r2SCAN+rVV10 predicts that rhombohedral Pd9In7Se4 (R-3m, #166) has a compression modulus of 97 GPa. r2SCAN+U predicts that triclinic CrSi4O10 (P-1, #2) has a compression modulus of 41 GPa.